[r²SCAN+U] Mn7Si2O18 (P4_2/mnm, tetragonal): bulk modulus K = 261 GPa
[r²SCAN] Ta6O (Fddd, orthorhombic): bulk modulus K = 230 GPa
[r²SCAN] IrCoGe4 (P4/mmm, tetragonal): bulk modulus K = 147 GPa
[r²SCAN] Ga5Cu2La (Immm, orthorhombic): bulk modulus K = 88 GPa
[r²SCAN] Sc4O (Cmce): bulk modulus K = 80 GPa
[PBEsol] Zn2Cd3MgSe6 (P1, triclinic): bulk modulus K = 55 GPa
[r²SCAN+rVV10] GeSi2S6 (C2/c, monoclinic): bulk modulus K = 32 GPa
[r²SCAN+rVV10] V3CrS8 (P-6m2, hexagonal): bulk modulus K = 49 GPa
[r²SCAN] YLi3Se3 (R-3, rhombohedral): bulk modulus K = 41 GPa
[r²SCAN] CuGd2KS4 (Cmcm, orthorhombic): bulk modulus K = 56 GPa
[PBEsol] ordered LiSrP0.5As0.5 (P-6m2, hexagonal): bulk modulus K = 45 GPa
[r²SCAN] ZnAl5 (Cmmm): bulk modulus K = 91 GPa